According to r²SCAN, Ho2RhGe2 (C2/m) has a states at the Fermi level of 0.39 per eV per atom.
According to r²SCAN, intermetallic Pd₃Au₃Al₂ (P-62m) has a states at the Fermi level of 0.41 per eV per atom.
At the r²SCAN level, MoZnSn4 (I4/mcm) shows a states at the Fermi level of 0.61 per eV per atom.
According to r²SCAN, Ta4GaP (P4/mcc) has a states at the Fermi level of 0.48 per eV per atom.